Simulation summary

C6F4I2 [P21/c]
functional: rVV10
unit cell volume: 412.7 Å³
number of formula units Z: 2

Cu4CaP2 [R-3m, rhombohedral]
functional: MACE-MPA-0 (machine-learned potential)
volume of the conventional unit cell (hexagonal axes): 313.9 Å³
number of atoms in the cell: 21

ZrLi4S4 [I-42m, tetragonal]
functional: WC
volume of the unit cell: 388.2 Å³
number of atoms in the cell: 18

Zr3Sc2Te6 [P-3m1, trigonal]
functional: r2SCAN+rVV10
conventional cell volume: 865.3 Å³
number of atoms in the cell: 33

In5Hf [Cmmm, orthorhombic]
functional: PET-MAD-S 1.6 (machine-learned potential)
conventional cell volume: 275.0 Å³
number of atoms in the cell: 12

BeMg3N2O [P4/mmm, tetragonal]
functional: CHGNet 0.3.0 (machine-learned potential)
unit cell volume (7 atoms): 72.58 Å³
volume per atom: 10.37 Å³

Mo4N3H [P63/mmc, hexagonal]
functional: DFT-PBEsol
unit cell volume (16 atoms): 154.7 Å³
volume per atom: 9.670 Å³

TiCuLaSrO6 [F-43m, cubic]
functional: DFT-r2SCAN
conventional cell volume (Z = 4): 467.2 Å³